Calculations on tetragonal Cd9Au2Ti2 (I4/mmm) with r²SCAN+rVV10 yield a unit cell volume of 513.8 Å³ and a number of atoms in the cell of 26. With DFT (LDA), we obtain for rhombohedral ZrC (R-3m) a conventional cell volume (hexagonal axes, Z = 6) of 190.7 Å³. With r²SCAN+rVV10, we obtain for orthorhombic PbRbPS4 (Pnma) a unit-cell volume of 739.8 Å³ and a number of atoms in the cell of 28. Calculations on hexagonal NiRe3 (P63/mmc) with PET-OMat-S (machine-learned potential) yield a conventional cell volume of 110.8 Å³ and a number of formula units Z of 2. Calculations on orthorhombic PtPd2Co2 (Immm) with DFT-r2SCAN yield a unit-cell volume (10 atoms) of 136.7 Å³ and a volume per atom of 13.67 Å³. With DFT-r2SCAN, we obtain for rhombohedral Sn2AuNi2Sb2 (R-3m) a unit-cell volume (hexagonal axes, Z = 3) of 425.0 Å³ and a volume per atom of 20.24 Å³. With DFT-r2SCAN, we obtain for monoclinic NiCo3B4 (Pm) a volume of the conventional unit cell of 61.20 Å³, a number of formula units Z of 1 and a volume per atom of 7.650 Å³. Calculations on Pb2CGe (R3m) with DFT-PBEsol yield a volume of the unit cell (hexagonal axes) of 296.4 Å³, a number of atoms in the cell of 12 and a volume per atom of 24.70 Å³. With DFT-r2SCAN, we obtain for LiZn3 (Imm2) a unit cell volume of 111.8 Å³ and a number of atoms in the cell of 8. With HISS+SOC, we obtain for rhombohedral NiCoY2Se6 (R-3) a unit-cell volume (hexagonal axes) of 606.0 Å³ and a number of formula units Z of 3. Calculations on orthorhombic AlReSc (Imma) with DFT-r2SCAN yield a volume of the unit cell (12 atoms) of 205.4 Å³. With PET-OMat-S (machine-learned potential), we obtain for Heusler SnFe2Ti (Fm-3m) a unit-cell volume (16 atoms) of 220.8 Å³. Calculations on rhombohedral Co4Ir3 (R-3m) with DFT-r2SCAN yield a unit cell volume (hexagonal axes) of 264.8 Å³, a number of atoms in the cell of 21 and a volume per atom of 12.61 Å³. Calculations on cubic AgNaCs2F6 (Fm-3m) with DFT-r2SCAN yield a volume of the unit cell of 689.3 Å³ and a number of formula units Z of 4. With DFT-r2SCAN, we obtain for cubic Ni3Th3As4 (I-43d) a unit cell volume (40 atoms) of 776.0 Å³. With r²SCAN+rVV10, we obtain for orthorhombic PrCsTeBr2 (Cmcm) a cell volume V (20 atoms) of 770.0 Å³ and a volume per atom of 38.50 Å³. Calculations on monoclinic ordered Mg0.4Zn0.6S0.2Se0.8 (Cm) with DFT-HSE06 yield a unit cell volume (20 atoms) of 474.1 Å³. With DFT (LDA), we obtain for cubic RuTi3 (Fm-3m) a volume of the unit cell (16 atoms) of 232.4 Å³. Calculations on rhombohedral GaTi2O (R3m) with HISS yield a unit-cell volume (hexagonal axes) of 149.6 Å³ and a number of atoms in the cell of 12. Calculations on orthorhombic NiPtGeSi (Pmn21) with MACE-MPA-0 (machine-learned potential) yield a unit-cell volume (Z = 2) of 116.3 Å³. With DFT-r2SCAN, we obtain for trigonal ordered Hg0.5Zn0.5S0.75Te0.25 (P3m1) a unit cell volume (8 atoms) of 198.7 Å³. Calculations on double perovskite NbLa2LiO6 with DFT-r2SCAN yield a volume of the unit cell (Z = 2) of 258.0 Å³. With SevenNet-l3i5+D3(BJ) (machine-learned potential), we obtain for DyNbO4 (C2/c) a volume of the unit cell of 298.4 Å³ and a number of atoms in the cell of 24. With PBE+D3(BJ), we obtain for orthorhombic SnO (Pmn21) a unit cell volume (Z = 2) of 74.13 Å³. Calculations on tetragonal GaInAl2Sb4 (P-42m) with DFT-r2SCAN yield a cell volume V of 245.6 Å³ and a number of formula units Z of 1. Calculations on orthorhombic Ga3PBi2 (Imm2) with PET-MAD-S 1.6 (machine-learned potential) yield a cell volume (Z = 2) of 331.6 Å³. With RPBE, we obtain for orthorhombic Ti3NbSi8 (Pmm2) a unit cell volume of 177.4 Å³ and a number of atoms in the cell of 12. Calculations on monoclinic MgSr3Ba4Si4 (Pm) with DFT-HSE06 yield a unit cell volume of 408.8 Å³ and a number of formula units Z of 1. With r²SCAN+U, we obtain for tetragonal V2Mn2Pb3SiO12 (I41/acd) a unit cell volume of 2134 Å³ and a number of atoms in the cell of 160. Calculations on cubic Ca2NH (Fd-3m) with DFT-r2SCAN yield a conventional cell volume of 1018 Å³ and a number of atoms in the cell of 64. With DFT-r2SCAN, we obtain for hexagonal Ga3Sc10Sb3 (P-62m) a unit-cell volume of 350.4 Å³, a number of atoms in the cell of 16 and a volume per atom of 21.90 Å³. Calculations on hexagonal PdCeSb (P63/mmc) with DFT-r2SCAN yield a cell volume V of 148.8 Å³ and a number of atoms in the cell of 6.